compound	space group	case	method	remark	result
CaVSi2O6	C2/c	-	r2SCAN+U shifted to the HSE06 gap	-	direct absorption edge (α = 1 μm⁻¹) 4.64 eV; theoretical energy difference ΔE (absorption onset minus band gap) 1.29 eV; direct absorption edge (α = 10 μm⁻¹) 5.06 eV; 589 nm absorption coefficient due to k-conserving transitions 0.00 per μm; theoretical maximum power conversion efficiency of a 0.5 μm thick solar cell from direct absorption 0.1 %
TeO3	Pnma	-	DFT (r2SCAN)	-	principal EFG component Vzz at the Te site -1.87 ×10²¹ V/m²; ηQ(Te) 0.32
Ti3Sn7O20	Cmmm	p-type carriers	r2SCAN + SOC	-	maximum PF/τ at room temperature with a Seebeck coefficient of at least 100 μV/K in magnitude 3.8 ×10¹⁰ W/(m K² s)
Nb2Se9	P-1	electrons	r2SCAN + SOC	The undoped crystal's own electrons and holes change the coefficient by 10 μV/K or more up to 10¹⁹ per cm³ at 900 K, and the second set's often at heavier doping and lower temperature too. Those values hang on the gap, and on giving electrons and holes the same relaxation time. r2SCAN usually makes a gap too narrow. HSE06 gives these bands a gap of 1.48 eV	thermoelectric power at 900 K and a carrier density of 1e+18 cm⁻³ -444 μV K⁻¹; thermoelectric power at 900 K and a carrier density of 1e+19 cm⁻³ -507 μV K⁻¹; thermoelectric power at 900 K and a carrier density of 1e+20 cm⁻³ -335 μV K⁻¹; thermoelectric power at 900 K and a carrier density of 1e+21 cm⁻³ -136 μV K⁻¹
YVS3	Pnma	-	DFT (r2SCAN)	-	saturation magnetic polarisation Js 0.24 T
BGSe	Pc	-	r2SCAN+rVV10 and r2SCAN	signs depend on the cell's orientation	piezoelectric matrix element d11 (strain-charge form) -6.7 pC/N; piezoelectric matrix element d12 (strain-charge form) 1.8 pC/N; piezoelectric matrix element d13 (strain-charge form) 4.2 pC/N; piezoelectric matrix element d15 (strain-charge form) 0.9 pC/N; piezoelectric matrix element d24 (strain-charge form) -11.0 pC/N; piezoelectric matrix element d26 (strain-charge form) -2.4 pC/N
RhPdPt2	P4/mmm	-	DFT (r2SCAN)	metallic, and in good metals electrons carry most of the heat	K/G 2.62; longitudinal wave speed cL 4.58 km/s; sound velocity vT (shear mode) 2.31 km/s; vm 2.59 km/s; ΘD 313 K; κ_min 0.85 W m-1 K-1
Cu6AlSi	P4/mmm	-	DFT (r2SCAN)	-	principal EFG component Vzz at the Al site 0.24 ×10²¹ V/m²; ηQ(Al) 0.00; size of the Al NMR quadrupolar coupling CQ 0.835 MHz; highest-frequency Al NQR line 0.250 MHz; principal EFG component Vzz at the Si site -0.04 ×10²¹ V/m²
LiIn2S4	Fd-3m	-	DFT-LDA	-	formation energy from the elements -0.64 eV/atom
CsRb3K2As2	P3m1	-	r2SCAN+rVV10	-	E_above_hull 3 meV per atom; energy of cohesion 1.86 eV/atom; crystallographic density Dx 3.17 g/cm3
film of Cr3Si on AlGaSb2 (001)	-	-	r2SCAN with HSE06 band edges	this method failed a lab check: a barrier's change between two contacts on one III–V crystal; this method failed a lab check: a barrier's change between two nitrides or other such compounds on Si or Ge	electron barrier height 0.11 eV; hole barrier height 0.74 eV
Cs2Mn3Br8	C2/m	-	r2SCAN+U+rVV10	-	theoretical energy gap 3.67 eV